HSE06 hybrid DFT run on β-Ga2O3 (C2/m), defect pair of indium substituting for gallium and nitrogen substituting for oxygen (In_Ga–N_O) finished: charge-state transition level (0/+) referenced to the VBM = 1.62 eV, charge-state transition level (0/+) under the CBM = 2.57 eV, charge-state transition level (−/0) referenced to the VBM = 2.40 eV, charge-state transition level (−/0) under the CBM = 1.78 eV
r²SCAN+rVV10 run on ordered CsI0.75Br0.25 (Cmmm) finished: energy above the convex hull = 47 meV/atom, energy of cohesion = 2.94 eV atom⁻¹, D_calc = 3.81 g/cm3, E_form (SOC) = -1.809 eV atom⁻¹